Computed values

orthorhombic CaCu2O4 [Pmna]
functional: r2SCAN meta-GGA
∂E_g/∂p: -2.6 meV/GPa
computed bandgap volume deformation potential α_V: 0.21 eV
computed dE_g^dir/d ln V: -0.01 eV
bulk modulus B: 82.1 GPa

monoclinic MgSeO3·2H2O [P2_1/c]
functional: r2SCAN meta-GGA
∂E_g/∂p: -24.8 meV/GPa
computed bandgap volume deformation potential α_V: 1.17 eV
computed dE_g^dir/d ln V: 1.05 eV
bulk modulus B: 47.0 GPa

monoclinic Ca6AsP2I3 [C2/m]
functional: r2SCAN+rVV10
∂E_g/∂p: -77.0 meV/GPa
computed bandgap volume deformation potential α_V: 2.85 eV
computed dE_g^dir/d ln V: 2.36 eV
bulk modulus B: 37.0 GPa

trigonal Co(BrO4)2·6H2O [P-3m1]
functional: r2SCAN+rVV10
∂E_g/∂p: -86.0 meV/GPa
computed bandgap volume deformation potential α_V: 1.46 eV
computed dE_g^dir/d ln V: 1.47 eV
log-log slope of magnetic moment versus volume: -0.01
bulk modulus B: 16.9 GPa

CsLu(SeO4)2 [P-3]
functional: r2SCAN meta-GGA
∂E_g/∂p: 38.9 meV/GPa
computed bandgap volume deformation potential α_V: -0.62 eV
computed dE_g^dir/d ln V: -0.06 eV
bulk modulus B: 15.9 GPa

triclinic MgNb4VO12 [P1]
functional: r2SCAN+U
∂E_g/∂p: 0.5 meV/GPa
computed bandgap volume deformation potential α_V: -0.05 eV
log-log slope of magnetic moment versus volume: 0.25
bulk modulus B: 106 GPa

monoclinic Ba6P2N [P2_1/c]
functional: r2SCAN+rVV10
∂E_g/∂p: 7.4 meV/GPa
computed bandgap volume deformation potential α_V: -0.19 eV
computed dE_g^dir/d ln V: -0.07 eV
log-log slope of magnetic moment versus volume: 0.00
bulk modulus B: 25.1 GPa

tetragonal ZnNi2O4 [I4_1/amd]
functional: r2SCAN+U
∂E_g/∂p: 0.7 meV/GPa
computed bandgap volume deformation potential α_V: -0.13 eV
computed dE_g^dir/d ln V: -0.42 eV
log-log slope of magnetic moment versus volume: 1.06
bulk modulus B: 182 GPa

cubic Sr4SiAs4 [P-43n]
functional: r2SCAN+rVV10
∂E_g/∂p: -22.4 meV/GPa
computed bandgap volume deformation potential α_V: 1.09 eV
computed dE_g^dir/d ln V: 1.09 eV
bulk modulus B: 48.9 GPa

defect chalcopyrite cobalt thiogallate
functional: r2SCAN meta-GGA
∂E_g/∂p: -16.6 meV/GPa
computed bandgap volume deformation potential α_V: 0.84 eV
log-log slope of magnetic moment versus volume: 0.10
bulk modulus B: 50.6 GPa

orthorhombic barium trisulfide [P2_12_12]
functional: r2SCAN+rVV10
∂E_g/∂p: -14.0 meV/GPa
computed bandgap volume deformation potential α_V: 0.49 eV
computed dE_g^dir/d ln V: 0.50 eV
bulk modulus B: 35.3 GPa

Gd2Cl3 [C2/m]
functional: r2SCAN+rVV10
∂E_g/∂p: -23.1 meV/GPa
computed bandgap volume deformation potential α_V: 0.74 eV
computed dE_g^dir/d ln V: 0.75 eV
log-log slope of magnetic moment versus volume: 0.07
bulk modulus B: 32.0 GPa

monoclinic Rb3InS3 [C2/m]
functional: r2SCAN+rVV10
∂E_g/∂p: 94.7 meV/GPa
computed bandgap volume deformation potential α_V: -2.01 eV
computed dE_g^dir/d ln V: -1.96 eV
bulk modulus B: 21.2 GPa

tetragonal SnSiSe4 [P-42c]
functional: r2SCAN+rVV10
∂E_g/∂p: -65.4 meV/GPa
computed bandgap volume deformation potential α_V: 1.87 eV
computed dE_g^dir/d ln V: 1.14 eV
bulk modulus B: 28.7 GPa

ferroelectric potassium dihydrogen phosphate
functional: r2SCAN meta-GGA
∂E_g/∂p: 153 meV/GPa
computed bandgap volume deformation potential α_V: -4.40 eV
computed dE_g^dir/d ln V: -4.54 eV
bulk modulus B: 28.8 GPa
experiment: KH2PO4 (tetragonal, I-42d): bulk modulus = 27 GPa (298 K, Reuss value from single-crystal elastic constants)

Zn5Se4S [R3m]
functional: r2SCAN meta-GGA
∂E_g/∂p: 59.5 meV/GPa
computed bandgap volume deformation potential α_V: -4.02 eV
computed dE_g^dir/d ln V: -4.02 eV
bulk modulus B: 67.6 GPa